compound & space group & method & result \\
\hline
Ba₃Ca & P4/mmm & DFT-r2SCAN & mean Bader basin volume (Ba) 56.4 Å³; mean Bader basin volume (Ca) 70.9 Å³ \\
NaGaH₃BP₂O₁₀ & C2/c & DFT-r2SCAN & mean Bader basin volume (Na) 8.6 Å³; mean Bader basin volume (Ga) 6.7 Å³; mean Bader basin volume (H) 1.6 Å³; mean Bader basin volume (B) 1.1 Å³; mean Bader basin volume (P) 2.7 Å³; mean Bader basin volume (O) 14.5 Å³ \\
Cs2PbF8 & C2/m & DFT-r2SCAN & mean Bader basin volume (Cs) 36.2 Å³; mean Bader basin volume (Pb) 13.1 Å³; mean Bader basin volume (F) 16.8 Å³ \\
Y₃ZrPd₁₂ & P4/mmm & DFT-r2SCAN & mean Bader basin volume (Y) 13.2 Å³; mean Bader basin volume (Zr) 12.5 Å³; mean Bader basin volume (Pd) 18.1 Å³ \\